{"formula": "GaSb₂Sc", "sg": "R3̄m", "xc": "PET-MAD-S 1.6 (machine-learned potential)", "volume of the conventional unit cell (hexagonal axes, 12 atoms) [Å³]": 298.9}
{"formula": "W3Ni2Al4", "sg": "C222", "xc": "PBEsol", "volume of the conventional unit cell (Z = 2) [Å³]": 252.8, "volume per atom [Å³]": 14.04}
{"formula": "H₂LiNaSe₂", "sg": "Pnn2", "xc": "MS1", "volume of the conventional unit cell (12 atoms) [Å³]": 269.9, "volume per atom [Å³]": 22.49}
{"formula": "BiGaInP", "sg": "Cc", "xc": "LDA", "volume of the conventional unit cell [Å³]": 433.5, "number of atoms in the cell": 16}